First-principles data

DFT (r2SCAN) run on tetragonal Ni2RuInC in P4/mmm finished: cell volume V = 60.55 Å³, number of formula units Z = 1
MACE-MPA-0 (machine-learned potential) run on trigonal TaMoN2 in P-3m1 finished: volume of the unit cell = 42.09 Å³, number of atoms in the cell = 4
hybrid DFT (HSE06) run on rhombohedral Sr2Cu3Sn in R-3m finished: conventional cell volume (hexagonal axes, 18 atoms) = 403.4 Å³
r2SCAN+U run on monoclinic SrLaMnFeO6 in Cm finished: unit cell volume (20 atoms) = 231.8 Å³, volume per atom = 11.59 Å³
DFT (PBEsol) run on orthorhombic CuGaSeTe in I2_12_12_1 finished: cell volume V (16 atoms) = 385.0 Å³, volume per atom = 24.06 Å³
MACE-MPA-0 (machine-learned potential) run on orthorhombic RhCoNi3 in Imm2 finished: unit cell volume = 117.6 Å³, number of formula units Z = 2
PET-MAD-S 1.6 (machine-learned potential) run on monoclinic LiMg3Rh4Zn4 in Cm finished: volume of the conventional unit cell = 340.8 Å³, number of formula units Z = 2, volume per atom = 14.20 Å³
hybrid DFT (HSE06) run on orthorhombic Li7Cu in Cmmm (remark: doubtful: it relaxed to a cell whose proportions differ from the given one's by over 8%) finished: unit cell volume (Z = 2) = 290.6 Å³, volume per atom = 18.16 Å³
DFT-LDA run on monoclinic ordered CdS0.25Te0.25Se0.5 in Pm finished: volume of the unit cell (8 atoms) = 222.3 Å³
DFT (PBEsol) run on rhombohedral PbSiGe2 in R3m finished: volume of the unit cell (hexagonal axes, Z = 3) = 315.9 Å³, volume per atom = 26.33 Å³
DFT (PBEsol) run on CuSnBi in P63mc finished: volume of the unit cell = 143.4 Å³, number of formula units Z = 2
DFT (r2SCAN) run on tetragonal MnIr2Pt in P4/mmm finished: unit cell volume = 57.00 Å³, number of atoms in the cell = 4
r2SCAN+rVV10 run on orthorhombic Cs2Ag2GeS4 in Fddd finished: unit cell volume (Z = 8) = 2051 Å³
MACE-MPA-0 (machine-learned potential) run on TaVH in Cm finished: cell volume V (6 atoms) = 68.79 Å³
DFT (PBEsol) run on rhombohedral Zr8Ga4BC3 in R-3m finished: conventional cell volume (hexagonal axes, 48 atoms) = 801.5 Å³
PET-OMAD-S (machine-learned potential) run on half-Heusler TiCoAs in F-43m finished: unit cell volume = 170.3 Å³, number of formula units Z = 4
r2SCAN+rVV10 run on NiCO3·5H2O in P-1 finished: unit cell volume = 293.2 Å³, number of atoms in the cell = 40, volume per atom = 7.330 Å³
r2SCAN+rVV10 run on monoclinic Ag4SnSe5 in P2_1/c finished: conventional cell volume = 946.4 Å³, number of atoms in the cell = 40
rev-vdW-DF2 run on rhombohedral Sc2Bi2S3 in R-3m finished: conventional cell volume (hexagonal axes, 21 atoms) = 545.2 Å³
r2SCAN+rVV10 run on monoclinic Fr5TlBr6 in C2/m finished: unit cell volume = 1134 Å³, number of formula units Z = 2, volume per atom = 47.24 Å³
r2SCAN+rVV10 run on monoclinic LiCrSn2Se6 in C2/m finished: conventional cell volume (Z = 2) = 474.2 Å³
PBEsol, at 300 K with vibrations, on the crystal relaxed again in that run on CsCl-type CsI in Pm-3m finished: unit cell volume = 96.10 Å³, number of formula units Z = 1, volume per atom = 48.05 Å³
DFT (PBEsol) run on tetragonal HfPbO4 in P-4m2 finished: unit cell volume (Z = 1) = 71.71 Å³
DFT (r2SCAN) run on N-Nb2O5 in C2/m finished: volume of the unit cell (Z = 16) = 1585 Å³, volume per atom = 14.15 Å³